Simulation summary

rVV10 predicts that 1T-VSe2 has a μ_spin(V) of 0.80 μ_B.

B3LYP predicts that BaV6O11 in P63/mmc has a μ_spin(V) of 1.53 μ_B.